Simulation summary

## tetragonal CuNi$_{2}$Ti$_{5}$ [I4/mmm]
MACE-MPA-0 (machine-learned potential) results
unit-cell volume (16 atoms): 230.0 Å³
volume per atom: 14.37 Å³

## Co2SiGe [P21]
r2SCAN meta-GGA results
cell volume V (8 atoms): 90.02 Å³

## tetragonal thallium(I) tungstate (Tl$_{2}$WO$_{4}$) [I-42m]
r2SCAN meta-GGA results
unit cell volume (14 atoms): 371.4 Å³

## monoclinic CSi$_{6}$Sn [Cm]
PET-OMAD-S (machine-learned potential) results
volume of the unit cell: 296.3 Å³
number of atoms in the cell: 16

## tetragonal Cr$_{7}$Si [I4/mmm]
GGA-PBEsol results
unit cell volume: 179.2 Å³
number of atoms in the cell: 16

## triclinic Co$_{13}$Ni$_{2}$ [P-1]
r2SCAN meta-GGA results
unit cell volume: 164.2 Å³
number of atoms in the cell: 15

## tetragonal MgN$_{4}$SiY$_{2}$ [I-42m]
r2SCAN meta-GGA results
unit cell volume: 229.5 Å³
number of formula units Z: 2

## In6PAs5 [P3m1]
GGA-PBE results
volume of the unit cell: 352.0 Å³
number of formula units Z: 1
volume per atom: 29.33 Å³

## Zn2Si [Fm-3m]
GGA-PBEsol results
unit cell volume: 196.5 Å³
number of formula units Z: 4

## Ti2VGe6 [C222]
HSE06 hybrid DFT results
unit cell volume (Z = 2): 272.0 Å³

## Sc2InO [R-3m]
GGA-PBEsol results
volume of the conventional unit cell (hexagonal axes): 196.1 Å³
number of atoms in the cell: 12

## TiPtAuZn [I-4m2]
r2SCAN meta-GGA results
cell volume (8 atoms): 124.6 Å³

## rhombohedral GePb$_{2}$Sn [R3m]
PET-MAD-S 1.6 (machine-learned potential) results
unit cell volume (hexagonal axes): 425.3 Å³
number of formula units Z: 3

## Ag2In2GeSe6 [Cc]
BLYP results
conventional cell volume (Z = 4): 1342 Å³
volume per atom: 30.49 Å³

## CaHf3N4 [R-3m]
r2SCAN meta-GGA results
unit cell volume (hexagonal axes): 293.5 Å³
number of formula units Z: 3
volume per atom: 12.23 Å³

## monoclinic Au$_{2}$LaLiZn$_{2}$ [C2/m]
r2SCAN meta-GGA results
unit cell volume: 237.6 Å³
number of formula units Z: 2